DFT results

GaNi2Ti2 (space group #71); DFT (r2SCAN); mean atomic volume 13.8 Å³/atom